Crystal  Symmetry  Method  Remark  Result
bcc Fe  Im$\bar{3}$m  optB88-vdW  -  cell volume (2 atoms) 22.50 Å³
ordered In$_{0.5}$Ga$_{0.25}$Al$_{0.25}$P  P$\bar{4}$m2  LDA  -  cell volume 177.7 Å³; number of atoms in the cell 8; volume per atom 22.21 Å³
monoclinic LaScTa2S8  Cm, #8  PBE  -  cell volume 590.1 Å³; number of formula units Z 2
Ta5CN4  P-6m2  r2SCAN  -  cell volume 109.0 Å³; number of atoms in the cell 10; volume per atom 10.90 Å³
baddeleyite (ZrO$_2$)  -  SevenNet-0+D3(BJ) (machine-learned potential)  -  cell volume (Z = 4) 143.2 Å³
Co$_3$Ge$_2$  P$\bar{6}$m2  MACE-MPA-0 (machine-learned potential)  -  cell volume 65.13 Å³; number of atoms in the cell 5
In$_4$As$_3$N  P$\bar{4}$3m  GFN1-xTB (tight binding)  -  cell volume (Z = 1) 196.9 Å³; volume per atom 24.61 Å³
Ba2BiInSe5  Cmc21  PBE  -  cell volume (Z = 4) 1134 Å³; volume per atom 31.49 Å³
Cs$_2$NiO$_3$  C2/c  r²SCAN+U  -  cell volume 457.7 Å³; number of formula units Z 4; volume per atom 19.07 Å³
ZnO  F-43m  PET-MAD-S 1.6 (machine-learned potential)  -  cell volume (8 atoms) 94.32 Å³
HfCrAl$_4$  Pmma  r2SCAN  -  cell volume (Z = 2) 198.8 Å³; volume per atom 16.57 Å³
Mg$_3$ScTe$_4$  Cmmm  PET-OMat-S (machine-learned potential)  -  cell volume (16 atoms) 427.9 Å³
AlSBr  P2$_1$/m  rev-vdW-DF2  -  cell volume (Z = 2) 158.7 Å³; volume per atom 26.45 Å³
PbZn3SSe3  Pmm2  r2SCAN  -  cell volume (Z = 1) 201.7 Å³
Ga2AlBN4  P-42m  PBEsol+D3  -  cell volume (Z = 1) 77.70 Å³
MoN$_2$  P$\bar{6}$m2  optB86b-vdW  -  cell volume 28.42 Å³; number of atoms in the cell 3
brucite-type H$_2$MnO$_2$  -  rev-vdW-DF2  not the ground state  cell volume 44.19 Å³; number of atoms in the cell 5
Ni$_4$FeRu$_3$  R$\bar{3}$m  RPBE  -  cell volume (hexagonal axes, 24 atoms) 300.3 Å³; volume per atom 12.51 Å³
FeCo$_6$Ga$_5$  Cmmm  r2SCAN  -  cell volume 279.4 Å³; number of atoms in the cell 24
L12 TiAl$_3$  -  PBE  -  cell volume (Z = 1) 63.04 Å³
Mg$_6$NiPd$_5$  Cmmm  r2SCAN  -  cell volume 368.9 Å³; number of atoms in the cell 24
β-Y$_2$Si$_2$O$_7$  -  r²SCAN+D3(BJ)  -  cell volume (22 atoms) 284.6 Å³
ReBr$_2$Cl$_2$  C2/m  r²SCAN+rVV10  -  cell volume (Z = 4) 491.8 Å³; volume per atom 24.59 Å³
TbTiVN4  P21/c  r2SCAN  -  cell volume 360.4 Å³; number of formula units Z 4
Cs$_2$W$_3$Mo$_3$Te$_3$Se$_3$  P$\bar{6}$  r²SCAN+rVV10  -  cell volume 387.0 Å³; number of formula units Z 1
PdSnSe$_3$  C2/m  r²SCAN+rVV10  -  cell volume (Z = 4) 529.0 Å³; volume per atom 26.45 Å³
Zn$_2$PI  P3m1  PBE+D3(BJ)  -  cell volume 100.9 Å³; number of formula units Z 1; volume per atom 25.23 Å³
Mg$_2$HgPAs  P3m1  PET-OMAD-S (machine-learned potential)  -  cell volume (Z = 1) 102.2 Å³
Rb$_2$AgBiCl$_6$  I4/m  r2SCAN  -  cell volume 603.5 Å³; number of atoms in the cell 20; volume per atom 30.17 Å³
PbZrN2  R-3m  r²SCAN+SOC  -  cell volume (hexagonal axes, Z = 3) 177.9 Å³
MgZr2In  P4/mmm  HSE06  -  cell volume (4 atoms) 87.06 Å³; volume per atom 21.76 Å³
WC  P6$_3$mc  PET-OMAD-S (machine-learned potential)  -  cell volume 201.3 Å³; number of formula units Z 8